First-principles data

Q: What does BEEF-vdW give for Mo8FeW (P-1) (remark: not the ground state)?
A: The magnetic moment is 2.67 μB/formula unit.

Task: estimate the r2SCAN+U result for nickel oxide (Ni7O8) (Cmmm).
Answer: magnetic moment 0.00 μB/formula unit

Q: What does r2SCAN give for rubidium potassium copper phosphide (Rb2K3Cu7P4) (P-3m1)?
A: The magnetic moment is 0.00 μB/formula unit.

Task: estimate the r2SCAN+rVV10 result for 2H-gallium(III) antimonide.
Answer: magnetic moment 0.00 μB/formula unit

Task: estimate the r2SCAN+D4 result for lithium lanthanum telluride (Li4LaTe4) (P-3m1).
Answer: magnetic moment 0.00 μB/formula unit

Q: What does r2SCAN+rVV10 give for Sn4SbTe7 (P-3m1)?
A: The magnetic moment is 0.00 μB/formula unit.

Task: estimate the r2SCAN result for sodium nickel bismuth fluoride (NaNi2BiF8) (I422) (remark: another spin order may be lower).
Answer: magnetic moment 4.00 μB/formula unit

Task: estimate the r2SCAN result for Gd5In3 intermetallic (I4/mcm).
Answer: magnetic moment 0.00 μB/formula unit

Task: estimate the HSE06 result for alpha-manganese(IV) oxide (remark: not the ground state).
Answer: magnetic moment 3.0 μB/formula unit

Q: What does LDA give for VFeCoAl intermetallic (F-43m) (remark: other calculations of this phase find no net moment)?
A: The magnetic moment is 0.65 μB/formula unit.

Task: estimate the rSCAN result for Hf2FeIn (P4/mmm).
Answer: magnetic moment 0.52 μB/formula unit

Q: What does r2SCAN give for tetragonal Sr2ZnMoO6?
A: The magnetic moment is 0.00 μB/formula unit.

Task: estimate the HSEsol result for SmRh2 intermetallic (Fd-3m) (remark: 4f moments left out).
Answer: magnetic moment 0.00 μB/formula unit

Task: estimate the r2SCAN result for sodium nickel selenide (Na2NiSe2) (Cmc2_1).
Answer: magnetic moment 0.00 μB/formula unit

Task: estimate the r2SCAN result for chromium uranium nitride (CrU2N3) (Immm) (remark: the magnetic order is undecided).
Answer: magnetic moment 0.00 μB/formula unit

Task: estimate the r2SCAN+rVV10 result for gadolinium(II) chloride (GdCl2) (P6_3/mmc) (remark: the magnetic order is undecided).
Answer: magnetic moment 8.00 μB/formula unit

Q: What does r2SCAN+rVV10 give for tin(II) tungstate (SnWO4) (C2/c)?
A: The magnetic moment is 0.00 μB/formula unit.

Task: estimate the r2SCAN+rVV10 result for Hf3B4C (R-3m).
Answer: magnetic moment 0.00 μB/formula unit

Task: estimate the r2SCAN result for La3Zn2 (P4/mbm).
Answer: magnetic moment 0.00 μB/formula unit

Q: What does r2SCAN give for scandium gallium nitride (Sc2GaN3) (Pmn2_1)?
A: The magnetic moment is 0.00 μB/formula unit.

Q: What does r2SCAN give for Ir3Ge7-type trimolybdenum heptaantimonide?
A: The magnetic moment is 0.00 μB/formula unit.

Q: What does r2SCAN+rVV10 give for RuF2Cl2 (Cmmm) (remark: not the ground state)?
A: The magnetic moment is 2.00 μB/formula unit.

Task: estimate the PBEsol result for NaZr2CO2 (P-3m1).
Answer: magnetic moment 0.00 μB/formula unit

Q: What does r2SCAN give for tantalum tungsten carbide (Ta5W2C5) (P4/nmm)?
A: The magnetic moment is 0.00 μB/formula unit.

Q: What does r2SCAN+rVV10 give for cesium zirconium oxide (Cs2Zr4O9) (R-3m)?
A: The magnetic moment is 0.00 μB/formula unit.

Task: estimate the r2SCAN result for Hf5CoIn2 intermetallic (I4/mcm).
Answer: magnetic moment 0.4 μB/formula unit

Q: What does r2SCAN give for radium calcium ruthenium oxide (Ra2CaRuO6) (Fm-3m)?
A: The magnetic moment is 0.00 μB/formula unit.

Task: estimate the r2SCAN+U result for francium manganese molybdenum oxide (FrMnMo2O8) (C2/m).
Answer: magnetic moment 0.00 μB/formula unit

Task: estimate the r2SCAN+rVV10 result for bismuth oxide (Bi4O7) (P2_12_12_1).
Answer: magnetic moment 0.00 μB/formula unit

Q: What does r2SCAN give for hafnium beryllium silicide (HfBeSi) (P6_3/mmc)?
A: The magnetic moment is 0.00 μB/formula unit.

Task: estimate the r2SCAN result for AcGaGe (I-4m2).
Answer: magnetic moment 0.00 μB/formula unit

Task: estimate the r2SCAN+U result for ZnNi4O5 (R3m).
Answer: magnetic moment 0.03 μB/formula unit